DFT-r2SCAN run on AuAg2Sn2 (space group I4mm) finished: conventional cell volume = 214.5 Å³, number of atoms in the cell = 10
DFT-r2SCAN run on TiPd (space group P4/mmm) finished: cell volume (2 atoms) = 31.31 Å³
DFT-PBE run on Pt finished: conventional cell volume = 62.59 Å³, number of atoms in the cell = 4
DFT-r2SCAN run on Au (space group I4/mmm) finished: conventional cell volume (2 atoms) = 35.42 Å³
r2SCAN+rVV10 run on ZnSnS (space group C2/m) finished: unit-cell volume (Z = 32) = 2166 Å³
SCAN run on BaCd2N2 (space group P-3m1) finished: conventional cell volume (Z = 1) = 89.59 Å³, volume per atom = 17.92 Å³
vdW-DF3-opt2 run on UO (space group Fm-3m) finished: volume of the unit cell = 112.7 Å³, number of formula units Z = 4
MACE-MPA-0 (machine-learned potential) run on Ti6Ru5Ir (space group Immm) finished: volume of the unit cell (24 atoms) = 350.5 Å³, volume per atom = 14.60 Å³
rVV10 run on Sc2CF2 (space group R-3m) finished: unit cell volume (hexagonal axes) = 199.2 Å³, number of atoms in the cell = 15
r2SCANh run on AgB3O5 (space group Pna21) finished: unit cell volume = 331.9 Å³, number of formula units Z = 4
PET-MAD-S 1.6 (machine-learned potential) run on ZnAgIn2Al6 (space group Amm2) finished: volume of the unit cell (20 atoms) = 386.5 Å³
SevenNet-l3i5 (machine-learned potential) run on AgInSe2 (space group R-3m) finished: volume of the unit cell (hexagonal axes, 12 atoms) = 277.9 Å³
MACE-MPA-0 (machine-learned potential) run on Nb2AsP (space group Cc) finished: unit-cell volume = 526.5 Å³, number of formula units Z = 8, volume per atom = 16.45 Å³
DFT (LDA) run on TiN finished: unit cell volume = 72.56 Å³, number of atoms in the cell = 8
PET-OMat-S (machine-learned potential) run on La2Ni (space group C2/m) finished: unit cell volume (Z = 4) = 332.3 Å³, volume per atom = 27.69 Å³
PET-OMat-S (machine-learned potential) run on Mg2Pd2Ga (space group Immm) finished: cell volume V = 178.6 Å³, number of formula units Z = 2
PET-OMat-S (machine-learned potential) run on ZnFe7N2 (space group I4/mmm) finished: conventional cell volume = 223.0 Å³, number of atoms in the cell = 20, volume per atom = 11.15 Å³
DFT-PBEsol run on Mn4N (space group Pm-3m) (remark: doubtful) finished: unit-cell volume (5 atoms) = 50.21 Å³
DFT-PBEsol run on Y2TaNbPb2 (space group P-4m2) finished: unit-cell volume = 142.4 Å³, number of atoms in the cell = 6
DFT (LDA) run on marcasite-type RuSb2 (space group Pnnm) finished: cell volume = 126.5 Å³, number of atoms in the cell = 6
HSE06+D3(BJ) run on ZrTe2 (space group R-3m) finished: unit-cell volume (hexagonal axes, Z = 6) = 511.3 Å³
DFT-r2SCAN run on Y5RuAl4 (space group P4/mmm) finished: conventional cell volume (Z = 1) = 226.0 Å³, volume per atom = 22.60 Å³
DFT-PBEsol run on CrCd3 (space group Pm-3m) (remark: not the ground state) finished: conventional cell volume = 75.70 Å³, number of formula units Z = 1
DFT-r2SCAN run on Ir2Ga (space group C2/m) finished: conventional cell volume = 170.6 Å³, number of formula units Z = 4
DFT-r2SCAN run on GdAgSe2 (space group I41md) finished: unit cell volume (16 atoms) = 402.7 Å³, volume per atom = 25.17 Å³
DFT-PBE run on Ta5NbN6 (space group Cm) finished: unit cell volume (24 atoms) = 277.3 Å³
rVV10 run on Zr2GeS5Te (space group Cm) finished: cell volume (Z = 2) = 451.6 Å³
PET-OMAD-S+D3(BJ) (machine-learned potential) run on W2Mo2S7Se (space group Pm) finished: volume of the unit cell = 200.6 Å³, number of atoms in the cell = 12
AM05 run on Mg3Zn3Se4Te2 (space group P3m1) finished: volume of the conventional unit cell = 325.3 Å³, number of atoms in the cell = 12
DFT-r2SCAN run on TaVMn (space group Amm2) finished: volume of the unit cell = 345.6 Å³, number of formula units Z = 8
SOGGA run on TaPd3 (space group Pmmn) finished: volume of the unit cell = 118.5 Å³, number of formula units Z = 2
DFT-r2SCAN run on ZrTaNi4Si4 (space group Cmmm) finished: unit-cell volume (Z = 2) = 261.5 Å³